| crystal | space group | functional | result |
|---|---|---|---|
| Al2MoFe3 | #156 | HSE06 | cell volume 82.05 Å³; number of formula units Z 1 |
| Co2AlPb2 | P-3m1 | EAM (force field) | unit-cell volume (Z = 1) 108.6 Å³ |
| Sr6Mn3SnO14 | Amm2 | PBE+U | volume of the unit cell (48 atoms) 633.6 Å³ |
| Mg5SSe4 | #139 | BEEF-vdW | volume of the conventional unit cell (20 atoms) 409.8 Å³; volume per atom 20.49 Å³ |
| Ti13Ba2O22 | #64 | r²SCAN+rVV10 | unit-cell volume 1623 Å³; number of formula units Z 4 |
| PuFr2Cl6 | #164 | r²SCAN+U | cell volume 308.3 Å³; number of atoms in the cell 9 |
| Y2NS | #160 | HSE06 | unit cell volume (hexagonal axes, 12 atoms) 212.9 Å³ |
| AuCrF7 | P-1 | r²SCAN+U+rVV10 | unit cell volume (Z = 2) 236.5 Å³ |